First-principles data

| compound | space group | system | theory | remark | result |
|---|---|---|---|---|---|
| AlNiTi2 | I4/mmm, no. 139 | - | r2SCAN | With all its spins parallel, the crystal lies 22 meV per spin above this order in r2SCAN, which is far less than in the model. So its spins don't follow the model, and none of these values can be relied on | antiferromagnetic-to-paramagnetic transition temperature 256 K; mean-field ordering temperature 337 K; asymptotic Curie temperature -137 K; spin-wave bandwidth 183 meV; largest spin-wave velocity 52 km s⁻¹; magnon velocity (minimum) 20 km s⁻¹ |
| La2MoO6 | P2_1/c, no. 14 | vacancy-mediated La self-diffusion, ion charge: 3, path: the easiest | HSE06 on a learned potential's paths | - | E_mig 1.33 eV |
| Bi3GaHf2 | P-4m2, no. 115 | under biaxial strain of -4.5% in the (001) plane | HSE06 | - | mean density of states in a window of roughly ±0.2 eV centred on EF 0.293 states/eV per atom; energy relative to the unstrained structure 66.29 meV/atom; half-trace of the in-plane stress tensor (compression negative) -10.77 GPa |
| WPt2 | Immm | - | r2SCAN | - | W-projected ⟨ωph⟩ 132 cm⁻¹; Pt-projected ⟨ωph⟩ 134 cm⁻¹ |
| BiInS3 | P2_1/m, no. 11 | In antisite on the Bi site, in the growth environment that most promotes this defect | r2SCAN+rVV10 with HSE06 band edges | further charges may be stable | defect formation energy at the valence band maximum (q = 0) 0.16 eV; defect formation energy at the valence band maximum (q = -1) 2.22 eV; defect formation energy at the valence band maximum (q = -2) 4.29 eV |
| ZrPt3 contact on InGaP2(001) | - | - | r2SCAN | - | γ_int 0.76 J/m² |
| Ge3NiPdRu2Si | P1, no. 1 | ordering with P1 symmetry, 50% of pairs unlike | r2SCAN | - | V/N 14 Å^3/atom |
| brownmillerite Ba2In2O5 | - | - | r2SCAN | - | E above hull 1 meV/atom; cohesive energy 4.88 eV/atom; crystallographic density Dx 6.33 g/cc |
| TiFe3 | Fm-3m | - | r2SCAN | - | n(Ti 3d) per atom summed over filled states 3.0; Ti 3d-band center vs. EF (occupied states) -2.08 eV; n(Fe 3d) per atom summed over filled states 6.8; Fe 3d-band center vs. EF (occupied states) -2.27 eV |
| ordered MgTe0.5S0.5 | P3m1, no. 156 | substitutional F impurity at the Te site, in the growth environment that most promotes this defect | r2SCAN+rVV10 with HSE06 band edges | - | defect formation energy at the valence band maximum (q = +1) -0.92 eV; defect formation energy at the valence band maximum (q = -1) 3.43 eV |
| AuCuGa2O4 | P-6m2, no. 187 | Ga antisite on the Cu site | DD-RSH-CAM | further charges may be stable | E(0/+) - E_VBM 1.39 eV; E_CBM - E(0/+) 0.49 eV |
| 1L ZrS2 in contact with HfN(100) | - | - | r2SCAN+rVV10 | the sheet didn't stay whole | unrelaxed W_sep 2.17 J/m²; interface distance d 2.59 Å; work function Φ of the contact 2.24 eV; vacuum level (VL) shift due to the added sheet 2.95 eV |
| Sr2LaInO | P4/mmm | - | r2SCAN+rVV10 | - | σ_abs/V for a small spherical nanoparticle in water at λ = 400–700 nm 24 μm²/μm³; σ_abs/V for a small spherical nanoparticle in water at λ = 700–1350 nm 5.5 μm²/μm³ |
| As2F12Mn | I-42d, no. 122 | - | r2SCAN+U | - | electric field gradient Vzz at Mn 1.00 ×10²¹ V/m²; asymmetry parameter of the electric field gradient at Mn 0.00; magnitude of e²qQ/h at the Mn site 7.99 MHz; highest nuclear quadrupole resonance frequency of manganese 2.40 MHz; electric field gradient Vzz at As 8.59 ×10²¹ V/m²; asymmetry parameter of the electric field gradient at As 0.10 |
| ordered Cd0.125Hg0.125Zn0.75Te | Cm, no. 8 | +3% axial strain along [010] at fixed cross-section | HSE06 | - | calculated energy band gap 1.4 eV |
| InNiSb | F-43m, no. 216 | - | PBEsol | - | compression modulus 96 GPa |
| dehydroxylated pyrophyllite (Al2O11Si4) | - | valence-band holes | r2SCAN+SOC | The holes are so heavy that they may hop rather than move in bands, which the calculation assumes | thermoelectric power at 600 K and a carrier density of 1e+18 cm⁻³ 742 uV/K; thermoelectric power at 600 K and a carrier density of 1e+19 cm⁻³ 544 uV/K; thermoelectric power at 600 K and a carrier density of 1e+20 cm⁻³ 345 uV/K; thermoelectric power at 600 K and a carrier density of 1e+21 cm⁻³ 143 uV/K |
| SrCaAg3 | Cmcm | - | r2SCAN | - | ħω_p (intraband, unscreened) 4.51 eV; minimum Drude plasma frequency over polarization directions 3.90 eV; lowest plasmon energy 4.23 eV; width Δ(ħω) of the transparency band above the plasmon 0.00 eV; LSPR quality factor −ε′/ε″ (λ = 633 nm) 0.97; solar absorptivity of the opaque material 31 % |
| AlGa2O6Sc(001) surface | C2/c, no. 15 | film thickness 5.2 Å | HISS | - | surface electron affinity 3.4 eV |
| Zr3C2 | R-3m | - | r2SCAN+rVV10 | - | enthalpy of formation -0.9 eV/atom |
| ordered Hf0.25Ti0.75Ru | Im-3m, no. 229 | - | r2SCAN | - | modulus of rigidity 115 GPa; Young's modulus of elasticity 294 GPa |
| Ti4GaC3 | P63/mmc | - | r2SCAN | - | interband ε2 at 0.5 eV 37; interband ε2 at 0.75 eV 27; interband ε2 at 1 eV 23; interband ε2 at 1.25 eV 24; interband ε2 at 1.5 eV 24; interband ε2 at 2 eV 23 |
| ordered Sn0.8Ge0.1Si0.1 | I-4, no. 82 | - | r2SCAN | - | lowest ω_opt(Γ) (< 0 if imaginary) 57.07 cm⁻¹ |
| BiS2Sb3Se2Te2 | Pm, no. 6 | uniaxial strain ∥ [100]: -2.4% | TASK | - | calculated energy band gap 0.8 eV |
| PdNi5B2 | Immm | - | MACE-MPA-0 (machine-learned potential) | - | compression modulus 175 GPa |
| Al7Ti | P4/nmm, no. 129 | spin-orbit: if heavy | linear response in r2SCAN | - | electron-phonon coupling parameter λel-ph 0.34 |
| Bi2N2OSTh4 | C222, no. 21 | under biaxial strain of +0.5% in the (100) plane | r2SCAN | - | V/N 24 Å^3/atom |
| Mn4RhS8 | C2/m, no. 12 | at T = 600 K | r2SCAN | - | third-order force as a percentage of the second-order force for classical thermal displacements 25; four-phonon scattering as a percentage of all scattering of heat-carrying phonons 8; tunnelling contribution as a percentage of thermal conductivity 11 |
| AlLa5Mg4(110) surface | P4/mmm, no. 123 | film thickness 10.9 Å | HSE06 | - | E_vac − EF 3.1 eV |
| CdI2-type Br2Co | - | - | HSE06 | in its own antiferromagnetic order | net magnetic moment μ 0.0 μB/atom |
| HoK3O6Pr2 | C2/m, no. 12 | - | r2SCAN | 4f levels left out | E above hull 10 meV/atom; crystallographic density Dx 5.26 g/cc |
| C15 Os2U | - | - | r2SCAN | - | 450 nm reflectance 59 %; 550 nm reflectance 61 %; 633 nm reflectance 64 %; 650 nm reflectance 65 % |